DFT results

r²SCAN shifted to the HSE06 gap predicts that Li4CrNbTe2O12 (P1) has a RI (long-wavelength limit) of 2.03, a clamped-ion dielectric permittivity ε(∞) of 4.12, a RI at 589 nm of 2.08, a long-wavelength birefringence of 0.031, a double refraction for 589 nm light of 0.039 and an Abbe no. of 25.
r²SCAN+rVV10 shifted to the HSE06 gap predicts that Li2ScGaBr6 (R3) has a RI (long-wavelength limit) of 2.03, a clamped-ion dielectric permittivity ε(∞) of 4.14, a RI at 589 nm of 2.13, a long-wavelength birefringence of 0.002, a double refraction for 589 nm light of 0.005 and an Abbe no. of 12.
r²SCAN shifted to the HSE06 gap predicts that WTe3O12 (P2) has a RI (long-wavelength limit) of 2.00, a clamped-ion dielectric permittivity ε(∞) of 4.01, a RI at 589 nm of 2.06, a long-wavelength birefringence of 0.079, a double refraction for 589 nm light of 0.084 and an Abbe no. of 25.
r²SCAN shifted to the HSE06 gap + SOC gives Ca2UO5 (P21/c) a RI (long-wavelength limit) of 1.93, a clamped-ion dielectric permittivity ε(∞) of 3.73, a RI at 589 nm of 1.97, a long-wavelength birefringence of 0.102, a double refraction for 589 nm light of 0.104 and an Abbe no. of 32.